crystal; space group; case; method; remark; result
LaNi2In5; Immm; -; r²SCAN; -; "reflectivity for light of wavelength 450 nm 57 %; reflectivity for light of wavelength 550 nm 52 %; reflectivity for light of wavelength 633 nm 56 %; reflectivity for light of wavelength 650 nm 56 %"
zinc-blende CdTe; F-43m; As on Te's site next to As on Te's site; HSE06; -; "net magnetic moment of the defect with charge +2 0 μB; net magnetic moment of the defect with charge -2 0 μB"
crystalline Tc on amorphous HfO2 with 7 O/nm² between them; -; -; r²SCAN; a learned potential made the glass; "vacuum WF of the gate electrode with the dielectric removed 6.014 eV; unrelaxed W_sep 2.564 J/m^2"
Sn₂TaSSe₅; P3m1; -2.25% biaxial strain in the (0001) plane; TASK; -; density of states within about 0.2 eV of the Fermi energy 0.230 states/eV per atom